DFT results

Nowotny–Juza LiZnN
functional: PET-MAD-S 1.6 (machine-learned potential)
remark: without LO-TO splitting
highest Γ-point phonon frequency: 481 cm⁻¹